PW91 run on CaF2 (calcium difluoride) (Pmc21) finished: unit cell volume (6 atoms) = 87.44 Å³, volume per atom = 14.57 Å³
DFT (r2SCAN) run on Cs3SnBi3 (P1) finished: unit cell volume (Z = 1) = 338.9 Å³
PET-OMAD-S (machine-learned potential) run on In5AlSb6 (Pmm2) finished: conventional cell volume (Z = 1) = 403.3 Å³, volume per atom = 33.61 Å³
DFT (r2SCAN) run on wurtzite BAs (P63mc) finished: unit cell volume (Z = 2) = 54.72 Å³
MACE-MPA-0 (machine-learned potential) run on t-hafnium dioxide finished: cell volume V (6 atoms) = 67.51 Å³, volume per atom = 11.25 Å³
r2SCAN+U run on TiNbO4 (Pc) finished: cell volume = 137.2 Å³, number of formula units Z = 2
DFT (PBEsol) run on Hg2SeTe (I-42d) finished: unit cell volume = 504.8 Å³, number of formula units Z = 4
DFT (PBE) run on cubic cesium calcium tribromide finished: unit-cell volume (Z = 1) = 193.0 Å³
SevenNet-0 (machine-learned potential) run on CaPb2Te3 (Immm) finished: unit-cell volume = 417.1 Å³, number of formula units Z = 2, volume per atom = 34.76 Å³
DFT (r2SCAN) run on Ra2MnReO6 (P-3m1) finished: unit cell volume = 151.4 Å³, number of atoms in the cell = 10
DFT-LDA run on ordered Ta2Al0.5Ga0.5 (Cmmm) finished: conventional cell volume = 197.9 Å³, number of atoms in the cell = 12
r2SCAN+rVV10 run on NbHgZn6 (Fm-3m) finished: unit-cell volume = 499.8 Å³, number of formula units Z = 4
DFT (r2SCAN) run on WMoC (I-4m2) finished: volume of the unit cell = 147.6 Å³, number of formula units Z = 4
DFT (r2SCAN) run on Zr2Ni2Si (C2/c) finished: conventional cell volume = 307.8 Å³, number of formula units Z = 4
PET-OMAD-S (machine-learned potential) run on Zn7Se6Te (Imm2) finished: unit cell volume (28 atoms) = 647.5 Å³
SCAN+rVV10 run on In2Al2NSb3 (P3m1) finished: volume of the unit cell (8 atoms) = 213.8 Å³